First-principles data

## SnAuGd in P63mc, #186
r²SCAN results
remark: other calculations of this phase find no net moment
total magnetic moment: 7.05 μB per formula unit

## Ni5Fe in P-3m1, #164
r²SCAN results
remark: another spin order may be lower
total magnetic moment: 6.42 μB per formula unit

## ZnCeF6 in R-3, #148
r2SCAN+U results
total magnetic moment: 0.00 μB per formula unit

## P4S6 in P21/m, #11
r2SCAN+rVV10 results
total magnetic moment: 0.00 μB per formula unit

## SnCoIn2 in P63/mmc, #194
BLYP results
remark: another spin order may be lower
total magnetic moment: 0.60 μB per formula unit

## ScCo6Ge6 in P6/mmm
r²SCAN results
remark: the magnetic order is undecided
total magnetic moment: 0.00 μB per formula unit

## NaAgBi2S4 in Cmc21
r2SCAN+D3 results
total magnetic moment: 0.00 μB per formula unit

## MgBeSn2P4 in I-4
r²SCAN results
total magnetic moment: 0.00 μB per formula unit

## ZrPb2O5 in P-1, #2
r2SCAN+rVV10 results
total magnetic moment: 0.00 μB per formula unit

## L21 Co2TiSi
PBEsol results
total magnetic moment: 1.93 μB per formula unit

## Ta2SrBaO7 in Immm, #71
r²SCAN results
total magnetic moment: 0.00 μB per formula unit

## L12 Ni3Mn in Pm-3m, #221
r²SCAN results
total magnetic moment: 5.55 μB per formula unit

## MnCu3Te4 in P-43m
r²SCAN results
remark: other calculations of this phase find no net moment
total magnetic moment: 2.82 μB per formula unit

## GaCr3 in Fm-3m, #225
r²SCAN results
total magnetic moment: 2.98 μB per formula unit

## Co3Rh in Cmmm, #65
revPBE results
remark: another spin order may be lower
total magnetic moment: 5.88 μB per formula unit

## TcW8Si in P4mm, #99
r²SCAN results
total magnetic moment: 0.00 μB per formula unit

## Rh6WV3 in P21/m, #11
r²SCAN results
total magnetic moment: 0.00 μB per formula unit

## GeV2O4 in Fd-3m, #227
r2SCAN+U results
total magnetic moment: 0.00 μB per formula unit

## AgF2 in C2/m
r2SCAN+rVV10 results
total magnetic moment: 0.00 μB per formula unit

## Zr2TiKO6 in Amm2, #38
PBEsol results
remark: another spin order may be lower
total magnetic moment: 0.98 μB per formula unit

## Sn2BaO5 in Pnma, #62
HSE06 results
total magnetic moment: 0.00 μB per formula unit

## Th2As3S in P21/m, #11
r²SCAN results
total magnetic moment: 0.00 μB per formula unit

## CuAlF6 in R-3, #148
WC results
total magnetic moment: 1.99 μB per formula unit

## HoNa3Cl6 in P21/c, #14
PBEsol results
remark: other calculations of this phase find no net moment
total magnetic moment: 4.0 μB per formula unit

## Heusler InTiNi2
revPBE+D3 results
total magnetic moment: 0.00 μB per formula unit

## NiYBaO4 in Pnma, #62
r²SCAN results
remark: other calculations of this phase find no net moment
total magnetic moment: 1.00 μB per formula unit

## Fe4ZrGe2 in P42/mnm, #136
rVV10 results
remark: another spin order may be lower
total magnetic moment: 3.56 μB per formula unit

## Re3Se2Te4 in P-6m2, #187
r²SCAN results
remark: another spin order may be lower
total magnetic moment: 2.53 μB per formula unit

## NiAl6TiO12 in R3
r²SCAN results
remark: the magnetic order is undecided
total magnetic moment: 2.0 μB per formula unit

## LaAs in Pm-3m
r2SCAN+rVV10 results
total magnetic moment: 0.00 μB per formula unit

## Ga2Hf5B8 in P-6m2, #187
r²SCAN results
total magnetic moment: 0.00 μB per formula unit

## IrRu5 in P-62m, #189
r2SCAN+rVV10 results
total magnetic moment: 0.00 μB per formula unit